Task: estimate the DFT-r2SCAN result for tetragonal Sc4BBi2 [No. 139].
Answer: colour CIELAB (L*) 69, colour CIELAB (a*) 3, colour CIELAB (b*) -3 and colour CIELAB (C*) 5

Task: estimate the DFT-PBEsol result for tetragonal FePtNi2 [No. 123].
Answer: lattice constant a 3.637 Å and lattice constant c 3.618 Å

Task: estimate the mTASK result for tetragonal MgPd4Ag4 [No. 139] (-3% isotropic strain within the (110) plane).
Answer: density of states within about 0.2 eV of the Fermi level 0.296 states/eV per atom

Q: What does DFT-r2SCAN give for interstitial vanadium diffusion in fluorite-type calcium fluoride (doubly positive, unpaired electrons: 3) (remark: r2SCAN's barrier changed by -0.35 eV from the smaller supercell to the larger, so it may not be converged in the cell's size)?
A: The migration barrier (in all three dimensions) is 2.42 eV.

In the lab, CaTiO3 (Pnma) shows a thermal conductivity of 0.0439 W/(cm K), or 4.39 W/(m K) (335.2 K).
Task: estimate the Boltzmann equation in r2SCAN result for orthorhombic calcium titanate [No. 62].
Answer: share of the lattice thermal conductivity that is tunnelling between modes at 300 K by the Boltzmann equation in r2SCAN 41.51 %, ratio of the best direction's lattice thermal conductivity to the worst's at 300 K by the Boltzmann equation in r2SCAN 1.12, lattice thermal conductivity in its worst direction at 300 K by the Boltzmann equation in r2SCAN 3.02 W/(m K), mean width of the phonons, as a share of their frequency, at 300 K by the Boltzmann equation in r2SCAN 6.07 % and mean lattice thermal conductivity in r2SCAN at 300 K 3.16 W/(m K)

Task: estimate the HSE12s result for rhombohedral silver aluminum telluride [No. 166].
Answer: density of states within about 0.2 eV of the Fermi level 0.225 states/eV per atom and mean Fermi velocity 5.166 10⁵ m/s

Q: What does r2SCAN+rVV10 give for monoclinic K2NbBr4F2 [No. 12]?
A: The energy above hull is 0.0 meV/atom, the cohesive energy is 3.93 eV/atom and the density is 3.65 g/cm³.

Task: estimate the r2SCAN+rVV10 result for Pm-3m YMg(110) on F-43m SiC(110).
Answer: shortest distance across 2.23 Å and interface dipole -1.42 eV

Q: What does DFT-r2SCAN give for Ba2CaWO6 [I4/m]?
A: The distance to the next valence band is 0.00 eV.

Q: What does r2SCAN+U give for triclinic Li2MnO2F [No. 2]?
A: The distance to the next valence band of its spin is 0.03 eV.

Q: What does PET-OMat-S+D3(BJ) (machine-learned potential) give for monoclinic scandium dioxide [No. 12] (+3% strain along the [100] axis, no transverse cell relaxation)?
A: The energy relative to the unstrained cell is 9.660 meV/atom and the uniaxial stress, positive in tension is 9.507 GPa.

Q: What does DFT-r2SCAN give for Ac2MgSnS6 [P21/c]?
A: The formation energy is -1.76 eV/atom.